HSEsol gives Ba5Nb4O15 (P-3m1) a conventional cell volume of 333.6 Å³, a number of atoms in the cell of 24 and a volume per atom of 13.90 Å³.
PBEsol gives HfZr2S6 (hafnium zirconium sulfide) (#164) a conventional cell volume (Z = 1) of 165.1 Å³.
MACE-MPA-0 (machine-learned potential) predicts that PtCoAl (Pnma) has a conventional cell volume of 162.2 Å³ and a number of atoms in the cell of 12.
r2SCAN predicts that N2O3Zr3 (#8) has a conventional cell volume of 457.6 Å³ and a number of atoms in the cell of 32.
LDA predicts that AlBGa3P5 (#44) has a conventional cell volume (Z = 2) of 357.6 Å³ and a volume per atom of 17.88 Å³.
r2SCAN predicts that B2 YZn has a conventional cell volume (2 atoms) of 45.31 Å³ and a volume per atom of 22.66 Å³.
r2SCAN+D3(BJ)+SOC predicts that LaZrCu2Ga2 (P-6m2) has a conventional cell volume of 113.9 Å³ and a number of formula units Z of 1.
r2SCAN gives Cu4Zr3Te8 (copper zirconium telluride) (#156) a conventional cell volume of 404.4 Å³ and a number of formula units Z of 1.
MACE-MPA-0 (machine-learned potential) gives CMo2NTa2 (#119) a conventional cell volume (12 atoms) of 152.3 Å³.
HSE06+D3 predicts that Ga3In5Se4Te4 (#156) has a conventional cell volume of 497.5 Å³, a number of formula units Z of 1 and a volume per atom of 31.09 Å³.
r2SCAN gives Ba2Pd3AuSn4 (P-4m2) a conventional cell volume of 248.7 Å³ and a number of formula units Z of 1.
r2SCAN+rVV10 predicts that Rb2LiLaCl6 (rubidium lithium lanthanum chloride) (#225) has a conventional cell volume of 1162 Å³ and a number of formula units Z of 4.